r²SCAN run on Sc2WC2 [#15] finished: density of states at the Fermi energy including spin-orbit interaction = 0.40 per eV per atom, E_coh with spin-orbit coupling = 6.73 eV per atom